First-principles data

formula, space group, functional, magnetic moment [μB per formula unit]
BaMn2Al2O6, I-42m, PBE+U, 0.00